Fe$_5$Pt$_6$Zn (C2/m) / r²SCAN / size of the spin moment per platinum atom with spin-orbit interaction included 0.37 μ_B / total spin magnetic moment with spin-orbit coupling 18.12 μB per formula unit
Ca$_3$Mg$_2$Ag (Cmmm) / r²SCAN / absorption cross section per unit volume of a small sphere in water from 400 to 700 nm 39 μm²/μm³ / absorption cross section per unit volume of a small sphere in water from 700 to 1350 nm 6.7 μm²/μm³
TaPtSe$_5$ (Cmcm) / r2SCAN+rVV10 / free-carrier plasma frequency 2.84 eV / Fermi-surface rms average of v$_F$ 6.03 ×10⁵ m/s / λ × ρ$_0$ 39.1 ×10⁻¹⁶ Ω m² / minimum unscreened plasma frequency 0.54 eV / largest intraband plasma frequency 3.96 eV / ρ × λ (best axis) 21.4 ×10⁻¹⁶ Ω m²
GaSBr (C2/m) / r2SCAN+rVV10 / calculated band-gap energy 2.64 eV
K$_2$CdBr$_2$Cl$_2$ (C2/m), biaxially strained by -2.25% in the (001) plane / HSE06 / mean atomic volume 30.6 Å³ per atom
Ba₄AlBi₄ (P4₂/nmc) / r2SCAN+rVV10 / average QTAIM charge of Ba 1.28 e / average QTAIM charge of Al 1.20 e / average QTAIM charge of Bi -1.58 e
SrCaAu2P2 (P-3m1) / r²SCAN / electric field gradient V$_{zz}$ at Sr -1.07 ×10²¹ V/m² / EFG asymmetry parameter η at the Sr site 0.00 / magnitude of the Sr quadrupole coupling constant 7.90 MHz / frequency of the uppermost Sr NQR line 1.32 MHz / electric field gradient V$_{zz}$ at Ca -0.06 ×10²¹ V/m² / EFG asymmetry parameter η at the Ca site 0.00
NiP4O11 (P-1) / r2SCAN+U / shear modulus 38.9 GPa / Young modulus 88.4 GPa / Poisson's ratio 0.14 / mass density 3.04 g/cm³ / inverse volume compressibility 39.6 GPa / universal anisotropic index 0.29
Sr$_2$CdBiAs (Cmc2$_1$) / r2SCAN+rVV10 / electric field gradient V$_{zz}$ at Cd 7.13 ×10²¹ V/m² / EFG asymmetry parameter η at the Cd site 0.20 / electric field gradient V$_{zz}$ at Bi -39.5 ×10²¹ V/m² / EFG asymmetry parameter η at the Bi site 0.05 / magnitude of the Bi quadrupole coupling constant 404 MHz / frequency of the uppermost Bi NQR line 67.2 MHz
NH$_4$Te$_2$ (I$\bar{4}$2m) / r2SCAN+rVV10 / 2p-projected local density of states at the Fermi level per eV per nitrogen atom 0.002 / 1s-projected local density of states at the Fermi level per eV per hydrogen atom 0.001 / 5s-projected local density of states at the Fermi level per eV per tellurium atom 0.024 / 5p-projected local density of states at the Fermi level per eV per tellurium atom 0.39
Co$_2$FeF$_6$ (P4$_2$/mnm) / r2SCAN+U / net spin moment 0.00 μB per atom
Ca$_3$GeS$_4$ (Pmm2), P on the S site (P$_{S}$) (next to 2 Ca and 4 Ge), 1-in-16 replacement / r²SCAN / cell length a 3.989 Å / lattice constant b 11.37 Å / unit-cell edge length c 4.012 Å / average distance from the impurity site to the 6 nearest atoms 2.721 Å / ΔV$_{atom}$/V$_{atom}$ 0.049 %
AlGeS (R-3m), at 300 K / r2SCAN+rVV10 / median group velocity of heat-carrying phonons along the direction of highest thermal conductivity 2.5 km s⁻¹ / median lifetime of phonons carrying heat along the best-conducting direction 25 ps
Al7P4Sb3 (R3m) / MACE-MPA-0 (machine-learned potential) / mean atomic volume 24.1 Å³ per atom
rhombohedral In$_5$Cl$_9$(10$\bar{1}$1)/tetragonal SnO$_2$(110) interface / r2SCAN+rVV10 / ideal work of separation (W$_{sep}$) 0.81 J m⁻² / shortest film–substrate distance 2.09 Å / interface dipole 0.29 eV
SbCl5 (P21/c), at 2 GPa / r2SCAN+D3(BJ) / lowest optical phonon frequency at Γ (imaginary shown as negative) 32.74 cm^-1